| crystal | space group | method | result |
|---|---|---|---|
| Cs₄CrS₄ | P4₂/nmc | r²SCAN + SOC | Cr orbital moment for magnetization along the c axis -0.024 μB; orbital moment μ_L of Cr for spins parallel to the a axis -0.028 μB |
| Ca₂CrTa₂O₈ | P1̄ | r²SCAN+U shifted to the HSE06 gap | index of refraction at 589 nm for light polarized 31° from the c-axis 2.01; n(589 nm) at 34° from the b axis 2.03; 589 nm refractive index along an indicatrix axis inclined at 39° to a 2.10 |